{"compound": "Fr2PbCl4", "space_group": "I4/mmm", "method": "r2SCAN", "mean electron mass [m_e]": 0.34}
{"compound": "HgZn2Te3", "space_group": "Imm2", "method": "r2SCAN", "mean electron mass [m_e]": 0.07}
{"compound": "LiLa2CuO2S2", "space_group": "P-4m2", "method": "r2SCAN", "mean electron mass [m_e]": 0.76}
{"compound": "Sc6YGaO12", "space_group": "R-3", "method": "PBEsol", "mean electron mass [m_e]": 1.88}
{"compound": "Cs2Mg2KTlTe4", "space_group": "Cm", "method": "PBEsol", "remark": "doubtful", "mean electron mass [m_e]": 0.40}
{"compound": "ordered Hg0.2Zn0.8S", "space_group": "I-4m2", "method": "AM05", "mean electron mass [m_e]": 0.15}
{"compound": "Ba3In4O9", "space_group": "R3", "method": "r2SCAN", "mean electron mass [m_e]": 0.28}
{"compound": "CIN", "space_group": "R3m", "system": "2 GPa", "method": "MN15-L", "mean electron mass [m_e]": 0.70}
{"compound": "K3Tl2AuO2Te", "space_group": "P-4m2", "method": "HSE06", "mean electron mass [m_e]": 0.53}
{"compound": "Rb3AgI2", "space_group": "Immm", "method": "r2SCAN", "remark": "doubtful", "mean electron mass [m_e]": 1.03}
{"compound": "LiBa4Pu3O12", "space_group": "C2/m", "method": "r2SCAN", "mean electron mass [m_e]": 12.00}
{"compound": "CsTiSnCl6", "space_group": "C2", "method": "r2SCAN+U+rVV10", "mean electron mass [m_e]": 10.00}
{"compound": "BaBAsS4", "space_group": "Pnma", "method": "r2SCAN+rVV10", "mean electron mass [m_e]": 0.88}
{"compound": "InBrCl4", "space_group": "C2/c", "method": "r2SCAN+rVV10", "mean electron mass [m_e]": 6.50}
{"compound": "MgCdHg4S6", "space_group": "Cm", "method": "r2SCAN", "mean electron mass [m_e]": 0.10}
{"compound": "C12H12BiI3N2", "space_group": "P-1", "method": "r2SCAN+rVV10", "mean electron mass [m_e]": 1.50}
{"compound": "RbBa2Cr2F11", "space_group": "I4/mmm", "method": "r2SCAN+U", "mean electron mass [m_e]": 5.20}
{"compound": "Sr2Ca3As4", "space_group": "P21/c", "method": "r2SCAN+rVV10", "mean electron mass [m_e]": 0.84}
{"compound": "La11V4O26", "space_group": "P-1", "method": "HSE06", "mean electron mass [m_e]": 23.00}
{"compound": "KHfSe2F", "space_group": "P21/m", "method": "r2SCAN+rVV10", "mean electron mass [m_e]": 0.64}
{"compound": "MnAlTeO6", "space_group": "C2/c", "method": "r2SCAN+U", "mean electron mass [m_e]": 1.30}
{"compound": "TaRhGe", "space_group": "F-43m", "method": "MS-PBEl", "mean electron mass [m_e]": 0.25}
{"compound": "RbMnSeCl6", "space_group": "P1", "method": "r2SCAN+U+rVV10", "mean electron mass [m_e]": 4.20}
{"compound": "C6HCl2N3O6", "space_group": "C2", "method": "rVV10", "remark": "doubtful", "mean electron mass [m_e]": 7.76}